Q: What does r2SCAN meta-GGA give for ScZrPdCu (space group #216)?
A: The closest Sc–Cu contact distance is 2.85 Å, the closest Sc–Pd contact distance is 2.85 Å and the closest Zr–Pd contact distance is 2.85 Å.

Q: What does GFN1-xTB (tight binding) give for B7NAs6 (space group I-4m2)?
A: The calculated band gap E_g is 1.4 eV.

Task: estimate the r2SCAN meta-GGA result for the (11-1) surface of NaLa5Mg4W4O24 (space group Cm).
Answer: surface energy 1.1 J m⁻²

Q: What does r²SCAN+U give for LiSrFeF6 (space group #14)?
A: The axial strain ε_a (%) at a volume strain of 1% is 0.22, the Δb/b (%) per 1% ΔV/V is 0.34 and the percentage change in lattice constant c for a volume change of 1% is 0.44.